First-principles data

According to r2SCAN, Sc3Au4In (P4/mmm) has a nearest neighbours (Sc–Au) of 2.89 Å and a nearest neighbours (Au–In) of 2.97 Å. According to r2SCAN, orthorhombic Y2MgNi2 (No. 65) has a nearest neighbours (Ni–Ni) of 2.41 Å, a nearest neighbours (Y–Ni) of 2.82 Å and a nearest neighbours (Mg–Ni) of 2.91 Å. At the r2SCAN+rVV10 level, TiF4 (Pnma) shows a nearest neighbours (Ti–F) of 1.73 Å. At the r2SCAN level, orthorhombic TaWNi6 (No. 25) shows a nearest neighbours (Ni–Ni) of 2.45 Å, a nearest neighbours (Ta–Ni) of 2.51 Å and a nearest neighbours (W–Ni) of 2.51 Å. At the r2SCAN level, tetragonal Hf2TaNi9 (No. 123) shows a nearest neighbours (Ni–Ni) of 2.56 Å, a nearest neighbours (Ta–Ni) of 2.56 Å and a nearest neighbours (Hf–Ni) of 2.60 Å. According to r2SCAN, tetragonal Sc2Ir5InB2 (No. 127) has a nearest neighbours (Ir–B) of 2.18 Å, a nearest neighbours (Sc–B) of 2.71 Å and a nearest neighbours (Ir–In) of 2.72 Å. According to r2SCAN, orthorhombic CaZn3In (No. 67) has a nearest neighbours (Zn–Zn) of 2.44 Å, a nearest neighbours (Zn–In) of 2.75 Å and a nearest neighbours (Ca–Zn) of 3.13 Å. At the r2SCAN level, rhombohedral Ca3SbO6 (No. 148) shows a nearest neighbours (Sb–O) of 1.99 Å and a nearest neighbours (Ca–O) of 2.29 Å. At the r2SCAN level, orthorhombic LiTlTeS3 (No. 63) shows a nearest neighbours (Li–S) of 2.41 Å, a nearest neighbours (Te–S) of 2.67 Å and a nearest neighbours (Tl–S) of 3.13 Å. According to r2SCAN, orthorhombic Tb2Al (No. 62) has a nearest neighbours (Tb–Al) of 3.07 Å. At the r2SCAN level, tetragonal MnIr5Al4 (No. 123) shows a nearest neighbours (Ir–Al) of 2.55 Å and a nearest neighbours (Mn–Ir) of 2.66 Å. According to r2SCAN, cubic LaAgAuIn (No. 216) has a nearest neighbours (Ag–In) of 3.11 Å, a nearest neighbours (Au–In) of 3.11 Å and a nearest neighbours (La–Ag) of 3.11 Å. According to r2SCAN, SrIrGa3Al (Pmma) has a nearest neighbours (Ir–Al) of 2.36 Å, a nearest neighbours (Ir–Ga) of 2.63 Å and a nearest neighbours (Sr–Ir) of 3.12 Å. At the r2SCAN level, monoclinic Sr3TaO6 (No. 14) shows a nearest neighbours (Ta–O) of 1.98 Å and a nearest neighbours (Sr–O) of 2.43 Å. At the r2SCAN level, monoclinic La6Pd2O (No. 14) shows a nearest neighbours (La–O) of 2.57 Å and a nearest neighbours (La–Pd) of 2.94 Å. At the r2SCAN+rVV10 level, orthorhombic Er2YbSe4 (No. 62) shows a nearest neighbours (Er–Se) of 2.79 Å and a nearest neighbours (Yb–Se) of 2.93 Å. According to r2SCAN+rVV10, monoclinic C7H2NBr3 (No. 11) has a nearest neighbours (C–H) of 1.08 Å, a nearest neighbours (C–N) of 1.16 Å, a nearest neighbours (C–C) of 1.38 Å and a nearest neighbours (C–Br) of 1.88 Å. At the r2SCAN level, orthorhombic Ca4FeSn8 (No. 25) shows a nearest neighbours (Fe–Sn) of 2.51 Å, a nearest neighbours (Sn–Sn) of 2.96 Å and a nearest neighbours (Ca–Sn) of 3.25 Å. According to r2SCAN+rVV10, rhombohedral Tl2AtBr (No. 166) has a nearest neighbours (Tl–Br) of 3.31 Å and a nearest neighbours (Tl–At) of 3.53 Å. At the r2SCAN level, orthorhombic Pd4Cu5 (No. 71) shows a nearest neighbours (Cu–Cu) of 2.44 Å and a nearest neighbours (Pd–Cu) of 2.57 Å. According to r2SCAN, V5W5Si6 (Amm2) has a nearest neighbours (V–V) of 2.41 Å, a nearest neighbours (V–Si) of 2.48 Å and a nearest neighbours (W–Si) of 2.51 Å. According to r2SCAN, Ca2Cu2Al (Immm) has a nearest neighbours (Cu–Al) of 2.54 Å and a nearest neighbours (Ca–Cu) of 3.08 Å. At the r2SCAN+rVV10 level, monoclinic Cs3Pm2BiSe6 (No. 12) shows a nearest neighbours (Pm–Se) of 2.96 Å, a nearest neighbours (Bi–Se) of 2.97 Å and a nearest neighbours (Cs–Se) of 3.57 Å. According to r2SCAN, monoclinic Lu5As2O10Cl (No. 12) has a nearest neighbours (As–O) of 1.75 Å, a nearest neighbours (Lu–O) of 2.16 Å and a nearest neighbours (As–Cl) of 2.98 Å.